vanadium antimonide (space group P6/mmm, no. 191) was studied in SevenNet-l3i5 (machine-learned potential), where its cell volume V (6 atoms) equals 115.3 Å³.

Within r²SCAN+rVV10, Na₃Y₃Po₂Se₄ (space group R3m, no. 160) is found to have a cell volume V (hexagonal axes) of 1003 Å³ and a number of formula units Z of 3.

RbAuBr₃ (space group C2/m, no. 12) was studied in PBE0, where its cell volume V equals 742.0 Å³ and its number of formula units Z equals 4.

RbAuSe₃ (space group C2/c, no. 15) was studied in r²SCAN+rVV10, where its cell volume V equals 592.0 Å³, its number of formula units Z equals 4 and its volume per atom equals 29.60 Å³.

Zn₃SSeTe (space group Cm, no. 8) was studied in revPBE+D3(BJ), where its cell volume V (Z = 2) equals 282.6 Å³ and its volume per atom equals 23.55 Å³.

SrBi₂S₄ (space group R-3m, no. 166) was studied in r2SCAN meta-GGA, where its cell volume V (hexagonal axes) equals 576.0 Å³, its number of atoms in the cell equals 21 and its volume per atom equals 27.43 Å³.

Within r2SCAN meta-GGA, Sc₃Ru₃GeP₂ (space group P-62m, no. 189) is found to have a cell volume V (Z = 1) of 138.3 Å³.

Within LAK, Cs₂InScS₄ (space group P-3m1, no. 164) is found to have a cell volume V (8 atoms) of 217.7 Å³ and a volume per atom of 27.21 Å³.